{"formula": "interstitial H at the NiGe(001)/Ge(001) interface", "case": "1.03×10¹⁴ per cm²", "xc": "HSE", "remark": "the Fermi level reaches a band edge; a coarse k-mesh; an idealized interface; the same calculation in r2SCAN failed its lab check", "shift of the electron barrier (doped less clean) [eV]": -0.01}